r2SCAN run on LaCu4 in I-4m2 finished: energy above the hull (EAH) = 8 meV per atom, cohesion energy = 4.04 eV atom⁻¹, density of states at the Fermi energy = 0.45 per eV per atom, band-structure Sommerfeld coefficient γ_band = 5.30 mJ/(mol K²), density ρ = 7.88 g/cm3